DFT results

## orthorhombic WNb (space group Amm2, #38), uniaxial strain ε = +0.8% along [001]
MACE-MPA-0 (machine-learned potential) results
strain energy Es: 0.628 meV/atom
tension-positive uniaxial stress: 1.489 GPa

## Ag2CdGeTe3S (space group P1)
PET-OMat-S (machine-learned potential) results
cell volume per atom: 31 Å³/atom